{"formula": "Ta7Co6", "sg": "R-3m", "xc": "TASK", "N(E) within ~0.4 eV of EF [states/eV per atom]": 0.949}
{"formula": "KGaCl4", "sg": "Pnna", "case": "at 300 K", "xc": "r2SCAN+rVV10", "lattice thermal conductivity along the a axis within a single 100 nm grain [W m-1 K-1]": 0.55, "κL along b in a single 100 nm grain [W m-1 K-1]": 0.50, "single-grain lattice thermal conductivity κl (c axis, 100 nm grain) [W m-1 K-1]": 0.37}
{"formula": "ScMgNi₅", "sg": "#1", "xc": "r2SCAN meta-GGA", "remark": "the magnetic order is undecided", "largest site-resolved magnetic moment [μ_B]": 0.37, "net magnetization [T]": 0.12, "absolute DOS spin polarization at EF [%]": 32}
{"formula": "KW₃Cl₉", "sg": "#162", "xc": "r2SCAN+U", "upper limit of the phonon spectrum [cm-1]": 338, "phonon band centre [cm-1]": 175, "Debye temperature from the mean lattice vibrational frequency [K]": 336, "maximum phonon gap width Δω_max [cm-1]": 89, "vibrational zero-point energy [meV/atom]": 32.6, "specific heat at constant volume at 298 K [J/g·K]": 0.331}
{"formula": "ZnGa₄ON₄", "sg": "#160", "xc": "r2SCAN meta-GGA", "calculated Eg (direct) [eV]": 1.61}
{"formula": "MgHfCuZn", "sg": "#216", "xc": "MACE-MPA-0 (machine-learned potential)", "longitudinal sound speed in the polycrystalline material [km s⁻¹]": 4.553, "transverse sound velocity vt of the polycrystalline aggregate [km s⁻¹]": 2.616, "ΘD (elastic) [K]": 338.9}
{"formula": "Y₃Sb₂Se", "sg": "#164", "case": "(11-20) facet, thickness t = 4.2 Å", "xc": "PET-OMAD-S (machine-learned potential)", "γ_surf [J m-2]": 0.95}
{"formula": "Ga₈SbP₇", "sg": "#216", "xc": "r2SCAN meta-GGA", "r2SCAN electronic dielectric constant": 10.06}
{"formula": "KSr₂Ni₂O₆", "sg": "#139", "xc": "r2SCAN+U", "K0 [GPa]": 87}
{"formula": "Ti₅Fe₄Ru", "sg": "#123", "xc": "r2SCAN meta-GGA", "volume [Å³/atom]": 13.1}
{"formula": "LaPd4Ga", "sg": "Cmmm", "xc": "r2SCAN meta-GGA", "G [GPa]": 44.2, "modulus of elasticity [GPa]": 119, "Poisson's ratio": 0.35, "ρ_calc [g/cm³]": 9.67, "K [GPa]": 133, "universal elastic anisotropy (AU)": 0.62}
{"formula": "Sc₂ZrGaC", "sg": "#123", "xc": "r2SCAN meta-GGA", "lowest zone-centre optic mode frequency (negative when imaginary) [cm-1]": 131.5}